compound & space group & system & functional & remark & result \\
\hline
orthorhombic Y3Pd4Ga4 & Immm & - & r2SCAN & - & shear modulus 21.1 GPa; Young's modulus 59.4 GPa; Poisson ratio 0.41; density 7.75 g/cm³; hydrostatic bulk modulus 108 GPa; universal anisotropy index 7.5 \\
monoclinic Cs2Ga2As2O & C2/m & - & PBE0 & - & bulk modulus 29 GPa \\
SrI2-type CaCl2 & - & (121) face & r2SCAN & - & surface ionization energy 7.50 eV \\
orthorhombic Ca3PtCu & Pmmn & - & r2SCAN & - & absorption of a small sphere in water (400 to 700 nm) 35 μm²/μm³; absorption of a small sphere in water (700 to 1350 nm) 7.2 μm²/μm³ \\
Ca3Au8Si3 & C2/m & - & r2SCAN & - & electrons per atom (filled shells, Au 5d) 9.7; band centre from the Fermi level (filled shells, Au 5d) -5.04 eV; electrons per atom (filled shells, Si 3p) 3.3; band centre from the Fermi level (filled shells, Si 3p) -3.92 eV \\
rhombohedral Fe5Co2 & R-3m & - & r2SCAN & - & field gradient Vzz (Co) 0.25 ×10²¹ V/m²; field gradient's asymmetry (Co) 0.00; quadrupole coupling size (Co) 2.52 MHz; highest NQR line (Co) 0.540 MHz \\
orthorhombic Zr3TaRu4 & Pmmm & - & r2SCAN & - & states at the Fermi level per eV per atom of its element (Zr 4d) 0.31; states at the Fermi level per eV per atom of its element (Ta 5d) 0.49; states at the Fermi level per eV per atom of its element (Ru 4d) 0.53 \\
rhombohedral Sn2Hg2ZnS5 & R3m & - & PBEsol & doubtful: the gap is so narrow that the bands may be inverted & electron effective mass 0.85 electron masses \\